First-principles data

| Formula | Symmetry | Case | Theory | Remark | Result |
|---|---|---|---|---|---|
| Mg2ZnSe2S | Cmc21 | Mg on Zn's site, in the growth that favours it most | r²SCAN with HSE06 band edges | - | formation energy with Fermi level at valence band top (charge +1) -0.18 eV; formation energy with Fermi level at valence band top (charge 0) -0.10 eV |
| ilmenite-type TiSnO3 | R-3 | - | r²SCAN+SOC | - | undoped Seebeck coefficient (900 K) 477 μV/K |
| Ti4TaN3 | Cmcm | - | r2SCAN | - | density 7.40 g/cm³; cohesive energy 6.63 eV/atom; states at Fermi level 0.569 per eV per atom |
| Ca2Au4InGa3 | P-4m2 | - | r2SCAN | - | elastic constant (C11) 105 GPa; elastic constant (C12) 53.7 GPa; elastic constant (C13) 78.0 GPa; elastic constant (C33) 119 GPa; elastic constant (C44) 22.5 GPa; elastic constant (C66) 19.6 GPa |
| Mg2Pd5Te | Pbam | - | r2SCAN | - | unscreened plasma energy of free electrons 3.88 eV; least unscreened plasma energy over polarisations 3.76 eV; plasmonic quality −ε1/ε2 at 633 nm 0.26; sunlight absorbed by an opaque piece 39 %; daylight through a 10 nm film 25 %; width of hyperbolic range 0.00 eV |
| Ag3O | P-31m | - | MS-B86bl | doubtful: it includes the strain energy of another functional's geometry | formation energy 0.03 eV per atom |
| NaCdP | P4/nmm | - | r2SCAN | - | net magnetic moment 0.00 μB per atom |
| Ba2AlRuO6 | R-3m | - | r2SCAN | - | elastic constant (C11) 243 GPa; elastic constant (C12) 87.6 GPa; elastic constant (C13) 69.3 GPa; elastic constant (C33) 296 GPa; elastic constant (C44) 50.4 GPa; elastic constant (C14) 5.5 GPa |